{"compound": "ZnTi2VN2", "space_group": "P63/mmc", "method": "GGA-PBEsol", "electron-phonon resistivity at 300 K along the direction of highest conductivity [uOhm cm]": 79.04, "maximum-to-minimum directional resistivity ratio": 1.01, "phonon-limited electrical resistivity at 77 K from the Ziman formula [uOhm cm]": 10.11, "relative temperature coefficient of the electron-phonon resistivity, d(ln ρ)/dT, at 300 K [% per K]": 0.401, "Drude relaxation time at 300 K [fs]": 5.8, "DFT-PBEsol intraband plasma frequency [eV]": 3.25}
{"compound": "SrPd4As2", "space_group": "Cmmm", "system": "spin-orbit: if heavy", "method": "r²SCAN", "electron-phonon resistivity at 300 K along the direction of highest conductivity [uOhm cm]": 46.00, "maximum-to-minimum directional resistivity ratio": 1.11, "ρ_ph(77 K) from Ziman's formula (r2SCAN, with any SOC correction) [uOhm cm]": 10.52, "r2SCAN phonon-limited temperature coefficient of resistivity α at 300 K with any correction for spin-orbit coupling [% per K]": 0.343, "electron Drude lifetime τ_D at T = 300 K from r2SCAN, with spin–orbit correction if any [fs]": 5.6, "ω_p (r2SCAN + SOC correction, if any) [eV]": 4.25}